r²SCAN+U+rVV10 gives orthorhombic CrOF (space group Pmmn, No. 59) a CBM effective mass of 1.70 m_0.
r²SCAN predicts that eta-carbide W3Mn3C has a W-projected mean phonon frequency of 134 cm^-1, a Mn-projected mean phonon frequency of 232 cm^-1 and a C-projected mean phonon frequency of 650 cm^-1.